Crystal & Space group & Theory & Platinum 5d density of states at the Fermi energy per eV per platinum atom & Germanium 4s density of states at the Fermi energy per eV per germanium atom & Germanium 4p density of states at the Fermi energy per eV per germanium atom & Bismuth 6s density of states at the Fermi energy per eV per bismuth atom & Bismuth 6p density of states at the Fermi energy per eV per bismuth atom \\
\hline
MgPt$_7$Ge$_2$Bi$_2$ & #139 & r2SCAN & 0.37 & 0.056 & 0.36 & 0.052 & 0.43 \\